When Te on Ge's site in Y4GeTe4 (space group C2/m) (in the growth that favours it most) is calculated with r²SCAN+rVV10 with HSE06 band edges (remark: further charges may be stable; Its formation energy is below zero at every Fermi level, so either the crystal takes up this defect in bulk, or a competing phase that would limit it isn't listed), the formation energy with Fermi level at valence band top (charge +2) is -0.71 eV, the formation energy with Fermi level at valence band top (charge +1) is -0.56 eV and the formation energy with Fermi level at valence band top (charge 0) is -0.40 eV. We ran r²SCAN with HSE06 band edges on interstitial V in scheelite-type YVO4 (space group I41/a) (in the growth that favours it most) and found that its formation energy with Fermi level at valence band top (charge +5) is -8.52 eV, its formation energy with Fermi level at valence band top (charge +4) is -7.74 eV, its formation energy with Fermi level at valence band top (charge +3) is -6.47 eV, its formation energy with Fermi level at valence band top (charge +2) is -4.29 eV, its formation energy with Fermi level at valence band top (charge +1) is -1.61 eV and its formation energy with Fermi level at valence band top (charge 0) is 1.48 eV. When Sm on Na's site in Na2Ga2GeO6 (space group C2/m) (in the growth that favours it most) is calculated with r²SCAN with HSE06 band edges (remark: further charges may be stable), the formation energy with Fermi level at valence band top (charge +2) is -4.18 eV. When interstitial S in HP2-silicon disulfide (space group #14) (in the growth environment that most promotes this defect) is calculated with r²SCAN with HSE06 band edges, the formation energy with Fermi level at valence band top (charge +2) is 0.54 eV, the formation energy with Fermi level at valence band top (charge +1) is 0.41 eV, the formation energy with Fermi level at valence band top (charge 0) is 1.08 eV, the formation energy with Fermi level at valence band top (charge -1) is 5.15 eV and the formation energy with Fermi level at valence band top (charge -2) is 8.03 eV. When the Ti vacancy in tetragonal zinc orthotitanate (in the growth environment that most promotes this defect) is calculated with r²SCAN with HSE06 band edges (remark: further charges may be stable), the formation energy with Fermi level at valence band top (charge +4) is 4.55 eV, the formation energy with Fermi level at valence band top (charge +3) is 3.84 eV, the formation energy with Fermi level at valence band top (charge +1) is 4.90 eV, the formation energy with Fermi level at valence band top (charge 0) is 6.07 eV, the formation energy with Fermi level at valence band top (charge -1) is 7.33 eV and the formation energy with Fermi level at valence band top (charge -2) is 9.01 eV. When a C dopant on an O site in rhombohedral dysprosium oxyfluoride (in the growth environment that most promotes this defect) is calculated with r²SCAN with HSE06 band edges (remark: further charges may be stable), the formation energy with Fermi level at valence band top (charge -2) is 11.83 eV. We ran r²SCAN+rVV10 with HSE06 band edges on a La dopant on a Ba site in As₂Ba₂Mg (space group #36) (4a site, fractional coordinates 0, 0.04, 0, growth limit where the defect forms most readily) and found that its formation energy with Fermi level at valence band top (charge +1) is -0.92 eV and its formation energy with Fermi level at valence band top (charge 0) is 0.51 eV. We ran r²SCAN with HSE06 band edges on a F dopant on an O site in scandium tellurate (Sc₂TeO₆) (space group #136) (Wyckoff position 4f (0.29, 0.29, 0), growth conditions most favorable for the defect) and found that its formation energy with Fermi level at valence band top (charge +1) is -1.47 eV, its formation energy with Fermi level at valence band top (charge 0) is 1.57 eV and its formation energy with Fermi level at valence band top (charge -1) is 4.30 eV. When a N dopant on a Se site in GeIrSe (space group #4) (2a site, fractional coordinates 0.34, 0.26, 0.94, growth limit where the defect forms most readily) is calculated with r²SCAN with HSE06 band edges (remark: further charges may be stable), the formation energy with Fermi level at valence band top (charge 0) is 3.69 eV and the formation energy with Fermi level at valence band top (charge -1) is 3.94 eV. We ran r²SCAN with HSE06 band edges on a Mg dopant on an In site in ordered In₁.₅Al₀.₅O₃ (space group #148) (in the growth environment that most promotes this defect) and found that its formation energy with Fermi level at valence band top (charge +2) is 1.11 eV, its formation energy with Fermi level at valence band top (charge 0) is 1.89 eV and its formation energy with Fermi level at valence band top (charge -1) is 2.99 eV. When an Y dopant on a Ba site in BaF₅Ga (space group #19) (in the growth environment that most promotes this defect) is calculated with r²SCAN with HSE06 band edges, the formation energy with Fermi level at valence band top (charge +1) is -4.59 eV, the formation energy with Fermi level at valence band top (charge 0) is 2.86 eV and the formation energy with Fermi level at valence band top (charge -1) is 9.33 eV. When the Ba vacancy in Ba₂N₃V (space group #64) (at (0, 0.06, 0.15), Wyckoff 8f, defect E_form minimized over allowed chemical potentials) is calculated with r²SCAN with HSE06 band edges (remark: further charges may be stable), the formation energy with Fermi level at valence band top (charge -1) is 4.01 eV and the formation energy with Fermi level at valence band top (charge -2) is 4.54 eV. We ran r²SCAN+rVV10 with HSE06 band edges on an As dopant on a Te site in InSiTe (space group #166) (in the growth environment that most promotes this defect) and found that its formation energy with Fermi level at valence band top (charge 0) is 0.90 eV and its formation energy with Fermi level at valence band top (charge -1) is 0.93 eV. We ran r²SCAN with HSE06 band edges on the Pr vacancy in praseodymium oxytelluride (Pr₂O₂Te) (space group #139) (in the growth environment that most promotes this defect) (remark: further charges may be stable) and found that its formation energy with Fermi level at valence band top (charge -2) is 4.45 eV and its formation energy with Fermi level at valence band top (charge -3) is 5.02 eV. When a F dopant on a S site in indium monosulfide (InS) (space group #58) (in the growth environment that most promotes this defect) is calculated with r²SCAN with HSE06 band edges, the formation energy with Fermi level at valence band top (charge +1) is -0.78 eV and the formation energy with Fermi level at valence band top (charge -1) is 2.66 eV. We ran r²SCAN with HSE06 band edges on N on O's site in Lu2Ge2O7 (space group P-1) (site 2i at 0.04 0.9 0.64, in the growth that favours it most) and found that its formation energy with Fermi level at valence band top (charge 0) is 3.39 eV and its formation energy with Fermi level at valence band top (charge -1) is 5.53 eV.